Compound & Symmetry & System & Functional & Remark & Result \\
\hline
rhombohedral lanthanum aluminate & R3̄c & migration of the H interstitial, 1+ charge state & r2SCAN & - & migration barrier for 3D percolation 0.21 eV \\
corundum alumina & - & vacancy-assisted diffusion of substitutional Hf on Al sites, 2- charge state & RPA+ on r²SCAN's orbitals & this method missed its lab check & activation energy for migration in the (0 0 1) plane 2.61 eV \\
indium phosphide (InP) & - & migration of the Mn interstitial, 2+ charge state, unpaired electrons: 5 & r2SCAN & - & migration energy E_m for 3D transport 1.00 eV \\
zinc blende boron arsenide & F4̄3m & migration of the N interstitial, 1+ charge state & r2SCAN & - & migration barrier for 3D percolation 1.45 eV \\
monoclinic zirconia & - & vacancy-assisted diffusion of substitutional Ga on Zr sites, 5- charge state & r2SCAN & The guest and the vacancy have formal charges of one sign, so they may repel, and be kept together only by the definition; this method missed its lab check & migration energy E_m parallel to [0 1 0] 2.51 eV \\
zinc blende boron nitride & - & migration of the Cu interstitial, 1+ charge state & RPA+ on r²SCAN's orbitals & this method missed its lab check & migration energy E_m for 3D transport 0.41 eV \\
Si & - & H migration by the interstitial mechanism, diamond-cubic, charge -1 & HSE06 & - & migration energy E_m for 3D transport 0.46 eV \\
defect chalcopyrite zinc indium telluride & - & migration of the Te interstitial, path: the easiest & r²SCAN+rVV10 on a learned potential's paths & - & migration barrier 0.48 eV \\
zinc blende ZnS & - & migration of the B interstitial, 1- charge state & r2SCAN & this method missed its lab check & migration energy E_m for 3D transport 0.70 eV \\
AlAs & F-43m & W migration by the interstitial mechanism, zinc-blende, charge 0 & HSE06 & At the highest saddle the closed shell isn't the lowest electronic state; If the spin changes on the way, to 2 unpaired electrons, the barrier in r2SCAN could be as low as 2.65 eV & migration barrier for 3D percolation 2.98 eV \\
α-quartz germanium dioxide & P3₁21 & migration of the F interstitial, 1- charge state & r2SCAN & - & E_mig along [0 0 1] 0.22 eV; E_m (3D, upper bound) 0.41 eV \\
ordered zinc blende In₀.₅Ga₀.₅As & - & migration of the Zr interstitial, 2+ charge state & RPA+ on HSE06's orbitals & The program warned of gap_may_close & activation energy for migration in the (0 0 1) plane 1.07 eV \\
SSb₂Se₂ & R3̄m & V_Sb migration, ion charge: 3, path: the easiest & HSE06 on a learned potential's paths & - & migration barrier 0.70 eV \\
Ca₆In₂O & Fm3̄m & migration of the Ca interstitial, path: the easiest & r²SCAN on a learned potential's paths & - & migration barrier 0.08 eV \\
3C-silicon carbide & - & migration of the Pt interstitial, neutral charge state & RPA+ on r²SCAN's orbitals & this method missed its lab check & migration energy E_m for 3D transport 2.25 eV \\
ordered zinc blende Si₀.₅Ge₀.₅ & - & migration of the P interstitial, 1- charge state & CCSD(T) embedded in RPA+ & The region's orbitals weren't clearly set apart from the rest in both structures, so the two regions may not be alike; The program warned of embedding_orbital_count_uncertain & migration energy E_m for 3D transport 0.62 eV \\
MgO & Fm-3m & In migration by the vacancy mechanism, rock-salt, on Mg's site, paired with a vacancy of Mg, charge -1 & r2SCAN & - & migration barrier for 3D percolation 2.27 eV; highest saddle-point energy for solute jumps 2.27 eV \\
gallium arsenide (GaAs) & - & vacancy-assisted diffusion of substitutional Te on As sites, 2- charge state & HSE06 & this method missed its lab check & migration energy E_m for 3D transport 3.15 eV \\
rutile tin dioxide & P4₂/mnm & migration of the B interstitial, 3+ charge state & HSE06 & - & E_mig along [0 0 1] 1.02 eV \\
cubic titanium trialuminide & - & V_Al migration, path: the easiest & r²SCAN on a learned potential's paths & - & migration barrier 1.04 eV \\
AlN & - & Sc migration by the vacancy mechanism, wurtzite, on Al's site, paired with a vacancy of Al, charge -3 & CCSD(T) embedded in RPA+ & this method missed its lab check & activation energy for migration in the (0 0 1) plane 2.46 eV \\
bixbyite yttrium oxide & Ia3̄ & vacancy-assisted diffusion of substitutional Ca on Y sites, 4- charge state & r2SCAN & The guest and the vacancy have formal charges of one sign, so they may repel, and be kept together only by the definition & migration barrier for 3D percolation 2.58 eV; highest saddle-point energy for solute jumps 2.26 eV \\
InMgSc₃ & Cmcm & migration of the Sc interstitial, path: the easiest & r²SCAN on a learned potential's paths & - & migration barrier 0.00 eV \\
CdTe & F-43m & Zn migration by the interstitial mechanism, zinc-blende, charge +2 & HSE06 & - & migration barrier for 3D percolation 0.80 eV \\
ordered Mg₀.₁₂₅Cd₀.₈₇₅Te & F4̄3m & migration of the Mg interstitial, ion charge: 2, path: the easiest & HSE06 on a learned potential's paths & - & migration barrier 0.67 eV \\
ZnTe & F-43m & Cd migration by the vacancy mechanism, zinc-blende, on Zn's site, paired with a vacancy of Zn, charge -2 & HSE06 & - & migration barrier for 3D percolation 1.38 eV; highest saddle-point energy for solute jumps 0.98 eV \\
β-silicon nitride & P6₃/m & vacancy-assisted diffusion of substitutional S on N sites, 2+ charge state & HSE06 & - & migration barrier for 3D percolation 5.14 eV; highest saddle-point energy for solute jumps 5.14 eV \\
monoclinic hafnium oxide & - & migration of the Cu interstitial, 2+ charge state, unpaired electrons: 1 & RPA+ on HSE06's orbitals & this method missed its lab check & migration energy E_m for 3D transport 3.32 eV \\